Computed values

## Ca6NbO8(111) slab [Fm-3m, no. 225], a half layer of Ca termination above O, from the bulk band edges
r2SCAN results
surface ionisation energy: 2.87 eV

## MgZn3Se4(102) slab [I-42m, no. 121]
r2SCAN results
surface ionisation energy: 6.11 eV

## Ca2GaMoO6(001) slab [P2_1/c, no. 14], a half layer of Ca2O2 termination above 2 O, from the bulk band edges
HSE06 results
surface ionisation energy: 3.05 eV

## Y3CuSiS7(11-20) slab [P6_3, no. 173], Y termination above YS, from the bulk band edges
HSE06 results
surface ionisation energy: 5.00 eV

## Ca2VO3 [P-3m1], (10-12) surface, ending in Ca2VO3 over Ca2VO3, from the bulk band edges
r2SCAN+U results
surface ionisation energy: 2.03 eV